DFT results

Calculations on Cu2ZnGe5P8 (C2, #5) with r2SCAN yield a volume of the unit cell (Z = 2) of 618.6 Å³.

With r2SCAN, we obtain for TaRu5Al4 (P4/mmm, #123) a volume of the unit cell (10 atoms) of 138.4 Å³ and a volume per atom of 13.84 Å³.

With r2SCAN, we obtain for NiTa (P4/nmm, #129) a conventional cell volume (Z = 2) of 57.02 Å³.

With r²SCAN+rVV10, we obtain for aluminum hydroxide (Cc, #9) a unit-cell volume (Z = 4) of 185.9 Å³ and a volume per atom of 6.640 Å³.